First-principles data

## CaMoF6 in C2/m
r2SCAN+U shifted to the HSE06 gap results
computed onset above band gap: 2.33 eV
onset of direct absorption at 10 per μm: 6.03 eV
direct absorption at 589 nm: 0.00 per μm
efficiency of an ideal solar cell 0.5 μm thick by direct absorption: 0.3 %

## W2MoTe2Se4 in P3m1
r2SCAN shifted to the HSE06 gap + spin-orbit coupling results
computed onset above band gap: 0.76 eV
onset of direct absorption at 10 per μm: 1.73 eV
direct absorption at 589 nm: 18 per μm
efficiency of an ideal solar cell 0.5 μm thick by direct absorption: 9.3 %

## CsVCl14 in C2
r2SCAN+rVV10 shifted to the HSE06 gap results
computed onset above band gap: 0.01 eV
onset of direct absorption at 10 per μm: 1.22 eV
efficiency of an ideal solar cell 0.5 μm thick by direct absorption: 26.6 %

## Pa2Br5 in P21/m
r2SCAN+rVV10 shifted to the HSE06 gap results
computed onset above band gap: 0.16 eV
onset of direct absorption at 10 per μm: 1.43 eV
direct absorption at 589 nm: 29 per μm
efficiency of an ideal solar cell 0.5 μm thick by direct absorption: 27.1 %

## Rb3TlTe4 in Immm
r2SCAN shifted to the HSE06 gap + spin-orbit coupling results
computed onset above band gap: 0.24 eV
onset of direct absorption at 10 per μm: 1.84 eV
efficiency of an ideal solar cell 0.5 μm thick by direct absorption: 10.0 %

## TlBaPSe4 in P21/m
r2SCAN+rVV10 shifted to the HSE06 gap results
computed onset above band gap: 0.53 eV
onset of direct absorption at 10 per μm: 3.09 eV
direct absorption at 589 nm: 0.00 per μm
efficiency of an ideal solar cell 0.5 μm thick by direct absorption: 10.1 %

## Ba5Cr3O13 in P21
r2SCAN+U shifted to the HSE06 gap results
computed onset above band gap: 0.02 eV
onset of direct absorption at 10 per μm: 1.71 eV
direct absorption at 589 nm: 0.00 per μm
efficiency of an ideal solar cell 0.5 μm thick by direct absorption: 19.4 %

## Nd3FeGaS7 in P63
r2SCAN shifted to the HSE06 gap results
remark: 4f levels left out
computed onset above band gap: 0.88 eV
onset of direct absorption at 10 per μm: 3.68 eV
direct absorption at 589 nm: 0.00 per μm
efficiency of an ideal solar cell 0.5 μm thick by direct absorption: 2.6 %